formula & symmetry & method & result \\
\hline
B2CrFe & Amm2, No. 38 & DFT-r2SCAN & energy above the hull (EAH) 0.0 meV/atom; E_coh 5.48 eV per atom; electronic DOS g(EF) 0.33 per eV per atom; band value of the electronic specific heat coefficient 3.08 mJ/(mol K²); ρ 6.54 g/cm3 \\
MnGa2Se4 & I-42m & DFT-r2SCAN & vib. entropy (50 K) 34.3 J/(mol K); vib. entropy (100 K) 93.8 J/(mol K); vib. entropy (200 K) 188.3 J/(mol K); vib. entropy (298 K) 252.0 J/(mol K); vib. entropy (600 K) 371.0 J/(mol K); vib. entropy (1000 K) 459.2 J/(mol K) \\
Ba2In2Sr & C2/m, No. 12 & DFT-r2SCAN & energy above the hull (EAH) 21 meV/atom; E_coh 2.60 eV per atom; electronic DOS g(EF) 0.61 per eV per atom; band value of the electronic specific heat coefficient 7.20 mJ/(mol K²); ρ 4.91 g/cm3 \\
BiO5PV & P-1, No. 2 & r2SCAN+U & vib. entropy (50 K) 12.8 J/(mol K); vib. entropy (100 K) 40.8 J/(mol K); vib. entropy (200 K) 100.0 J/(mol K); vib. entropy (298 K) 150.4 J/(mol K); vib. entropy (600 K) 263.2 J/(mol K); vib. entropy (1000 K) 357.6 J/(mol K) \\